crystal, symmetry, theory, remark, result
Ga3NiHf2, R-3m, hybrid DFT (HSE06), -, unit cell volume (hexagonal axes) 286.3 Å³; number of formula units Z 3
SbBr4, Cmmm, PBE+D3(BJ), -, unit cell volume 319.5 Å³; number of formula units Z 2
AcTl2SbTe4, P2/m, r²SCAN+rVV10, -, unit cell volume 294.3 Å³; number of formula units Z 1
KVCl3, P63/mmc, hybrid DFT (HSE06), not the ground state, unit cell volume (Z = 2) 263.9 Å³